Simulation summary

With LDA, we obtain for monoclinic intermetallic AgCuAl2 (P2/m) a lowest zone-center optical phonon frequency (negative if imaginary) of 110.4 cm-1.
Calculations on cubic lithium calcium fluoride (LiCaF3) (Pm-3m) with PET-MAD-S 1.6 (machine-learned potential) yield a lowest zone-center optical phonon frequency (negative if imaginary) of 30.81 cm-1.
With PBE+D3(BJ), we obtain for 2H-SnS2 (+0.5% biaxial strain in the (0001) plane) a lowest zone-center optical phonon frequency (negative if imaginary) of 199.4 cm-1.
With GGA-PBEsol, we obtain for trigonal gallium aluminum arsenide (GaAlAs2) (P3m1) (+1.2% uniaxial strain along [0001]) a lowest zone-center optical phonon frequency (negative if imaginary) of 61.80 cm-1, a mean phonon thermal conductivity κ_ph at a temperature of 300 K of 31.88 W/mK, a lattice thermal conductivity κ_⊥ (normal to c) at 300 K of 34.36 W/mK, a lattice thermal conductivity in the c direction at 300 K of 26.92 W/mK and an isotropic average of the lattice thermal conductivity tensor at 300 K in the absence of isotopic disorder of 32.31 W/mK. When unstrained Al0.5Ga0.5As (alloy, F-43m) is measured, the thermal conductivity is 11 W/(m K) (alloy).
With PET-OMat-S (machine-learned potential), we obtain for TaMoN (R3m) a lowest zone-center optical phonon frequency (negative if imaginary) of 107.4 cm-1.
Calculations on hexagonal tantalum molybdenum carbide (TaMoC2) (P-6m2) with SevenNet-l3i5 (machine-learned potential) yield a lowest zone-center optical phonon frequency (negative if imaginary) of 145.6 cm-1.
With SevenNet-l3i5 (machine-learned potential), we obtain for CsCl-type CoAl (+0.75% uniaxial strain along [110]) a lowest zone-center optical phonon frequency (negative if imaginary) of 290.9 cm-1.
With GGA-PBEsol, we obtain for tetragonal Ti2NbCN2 (I4mm) a lowest zone-center optical phonon frequency (negative if imaginary) of 187.0 cm-1.